1. DyCuPb (space group P6₃mc): HSE06 undoped Seebeck coefficient (300 K) -11 μV/K, undoped Seebeck coefficient (600 K) -20 μV/K, undoped Seebeck coefficient (900 K) -26 μV/K
2. BeTe (space group R-3m): HSE06+D3 volume 23.4 Å³/atom
3. Ca2CrF8 (space group P-1): r²SCAN+U elastic constant (C24) 7.7 GPa, elastic constant (C25) 5.0 GPa, elastic constant (C26) -13.2 GPa, elastic constant (C34) -6.8 GPa, elastic constant (C35) -17.1 GPa, elastic constant (C36) 2.8 GPa
4. 2H-MoTe2 (space group P63/mmc), Co on Mo's site, in the growth that favours it most: r²SCAN+rVV10 with HSE06 band edges formation energy with Fermi level in mid gap 1.79 eV